Simulation summary

r²SCAN with HSE06 band edges gives a Ti3Fe/a-HfSiO4 gate stack (remark: a learned potential made the glass; doubtful) a p-type barrier height of 4.967 eV.
HSE06 with spin–orbit coupling predicts that free holes in monoclinic KAlF4 in P21/m (remark: The holes are so heavy that they may hop rather than move in bands, which the calculation assumes) has a maximum S²σ/τ at room temperature of 16 ×10¹⁰ W/(m K² s), a maximum S²σ/τ at 600 K of 17 ×10¹⁰ W/(m K² s) and a maximum S²σ/τ at 900 K of 17 ×10¹⁰ W/(m K² s).
DFT-PBEsol gives cubic Cs2GeBr6 in Fm-3m (remark: doubtful) a hole eff. mass (directional harmonic avg.) of 1.169 m_0.
r²SCAN+rVV10 gives trigonal Rb3SrCd2Br9 in P-3m1 a hole effective mass in the ab plane of 1.7 m_0 and a mh* (∥ c) of 3.1 m_0.
DFT-r2SCAN gives orthorhombic NiAl3Ge3 in Pmm2 a magnetic moment of 0.00 Bohr magnetons per atom.
SevenNet-0 (machine-learned potential) predicts that infinite-layer CaCuO2 (+1% uniaxial strain along [100]) has a frequency of the lowest Γ-point optical mode (negative values denote imaginary frequencies) of 112.5 1/cm.
DFT-r2SCAN gives PdP2O6 in Pmna (at 300 K) an a-axis lattice thermal conductivity of a single 100 nm grain of 6.9 W m-1 K-1, an intragrain lattice thermal conductivity along b for a grain size of 100 nm of 13 W m-1 K-1 and a lattice thermal conductivity along the c axis within a single 100 nm grain of 7.7 W m-1 K-1.
DFT-r2SCAN gives monoclinic LiAcPuO5 in C2/c a distance to the convex hull of 34 meV/atom, a cohesive energy of 5.78 eV/atom, a density of 7.48 g/cm^3 and an energy of formation including the spin-orbit interaction of -3.019 eV/atom.
PET-OMat, harmonic, on a structure that the potential relaxed and DFT didn't predicts that orthorhombic Cu4MgO3 in Pmm2 has a minimum optical mode frequency at Γ from a machine-learning force field (MLFF, imaginary modes negative) of 6 1/cm, a highest Γ-point phonon frequency without LO-TO splitting (machine-learning potential) of 644 1/cm, a lowest phonon frequency at cell-doubling wavevectors from a machine-learning potential (negative if imaginary) of -77 1/cm, a wavenumber of the largest imaginary mode from a machine-learned force field (written as negative, 0 if absent) of -77 1/cm and a highest phonon frequency from a machine-learned interatomic potential of 644 1/cm.
r²SCAN+U shifted to the HSE06 gap gives monoclinic YMnF7 in P21/c a long-wavelength index of refraction of 1.61, an electronic dielectric constant of 2.58, a n(589 nm) of 1.63, a birefringence Δn at long wavelengths of 0.017, a birefringence at a wavelength of 589 nm of 0.018 and an Abbe no. of 38.
DFT-r2SCAN gives hexagonal LiTmSn in P63mc a Re(ε) at 633 nm of 3.0 and an imaginary part of the dielectric constant at a wavelength of 633 nm of 27.
DFT-r2SCAN gives hexagonal YPdP in P63/mmc a Re(ε) at 633 nm of 6.8 and an imaginary part of the dielectric constant at a wavelength of 633 nm of 16.